Simulation summary

Formula & Symmetry & Method & Result & experimental value \\
\hline
Ce(HPO₃)₂ & P-3m1, trigonal & r2SCAN+rVV10 & principal component of the electric field gradient at the phosphorus site -2.49 ×10²¹ V/m²; quadrupole asymmetry parameter for phosphorus 0.00; principal component of the electric field gradient at the oxygen site 8.11 ×10²¹ V/m²; quadrupole asymmetry parameter for oxygen 0.07; O quadrupolar coupling magnitude 5.02 MHz; highest ν_NQR(O) 1.51 MHz & - \\
Sr₂MgZn₇ & P-4m2, tetragonal & DFT-r2SCAN & imaginary part of the dielectric constant due to interband transitions at 3 eV 7.4; imaginary part of the dielectric constant due to interband transitions at 5 eV 3.3 & - \\
pseudobrookite-type MgTi₂O₅ & - & DFT-r2SCAN & ρ 3.66 g/cm³; E_hull (compound itself excluded from the hull) -2 meV per atom; cohesive energy 6.44 eV/atom & density = 3.58 g/cm³ \\
Hg₂VO₃(AsO₄) & Cm, monoclinic & DFT-r2SCAN & distance to the convex hull 14 meV per atom; cohesive energy 3.96 eV/atom; ρ 6.65 g/cm³; energy of formation including the spin-orbit interaction -1.376 eV/atom & - \\